Simulation summary

compound & space group & functional & remark & result \\
\hline
cubic Ta6RuGa & Pm-3, no. 200 & DFT (r2SCAN) & - & distance between nearest tantalum atoms 2.54 Å; shortest Ta–Ru distance 2.87 Å; shortest Ta–Ga distance 2.88 Å \\
monoclinic NaSeO2 & P2/c, no. 13 & DFT (r2SCAN) & - & electronic band gap at the r2SCAN level without SOC 2.07 eV \\
tetragonal Ta3Re4Al & I4/mmm, no. 139 & DFT (r2SCAN) & - & D_calc 17.33 g/cm3; ΔE vs. competing phases 73 meV/atom; cohesive energy per atom 7.60 eV/atom; D(EF) 0.57 per eV per atom \\
AgCuZnSnSe4 & I-4 & r2SCAN+SOC & The undoped crystal's own electrons and holes change the coefficient by 10 μV/K or more up to 10¹⁸ per cm³ at 300 K, up to 10¹⁹ at 600 K and up to 10²⁰ at 900 K, and the second set's often at heavier doping and lower temperature too. Those values, of which some even have their sign reversed, hang on the gap, and on giving electrons and holes the same relaxation time. r2SCAN usually makes a gap too narrow. HSE06 gives these bands a gap of 0.75 eV & Seebeck coefficient Sa of the undoped material at 300 K -162 μV/K; Seebeck coefficient Sa of the undoped material at 600 K -103 μV/K; Seebeck coefficient Sa of the undoped material at 900 K -99 μV/K; Seebeck coefficient along c at zero doping and T = 300 K -149 μV/K; Seebeck coefficient along c at zero doping and T = 600 K -91 μV/K; Seebeck coefficient along c at zero doping and T = 900 K -67 μV/K \\
monoclinic Ru2TeSe3 & Pm, no. 6 & r2SCAN+rVV10 & - & volume 21 A^3/atom \\
LaP3O9·3H2O & P-6 & DFT (r2SCAN) & - & bulk-to-shear modulus ratio 1.94; longitudinal sound velocity vL 4.95 km/s; speed of sound (transverse waves) 2.73 km/s; mean sound velocity vm 3.05 km/s; Debye temperature θD 409 K; minimum lattice thermal conductivity 1.2 W/m·K \\
trigonal LaYPt2Si2 & P-3m1, no. 164 & DFT (r2SCAN) & - & EFG Vzz (La) -9.48 ×10²¹ V/m²; η of the EFG at La 0.00; magnitude of the La quadrupole coupling constant 47.2 MHz; highest-frequency La NQR line 10.1 MHz; EFG Vzz (Y) -2.73 ×10²¹ V/m²; η of the EFG at Y 0.00 \\
Y(TeO3)F & P21/m & DFT (r2SCAN) & - & n(Y 4d) per atom summed over filled states 1.1; barycentre of the filled part of the Y 4d band referenced to the valence band edge Ev -3.32 eV; n(Te 5s) per atom summed over filled states 1.3; barycentre of the filled part of the Te 5s band referenced to the valence band edge Ev -7.83 eV; n(Te 5p) per atom summed over filled states 1.9; barycentre of the filled part of the Te 5p band referenced to the valence band edge Ev -3.88 eV \\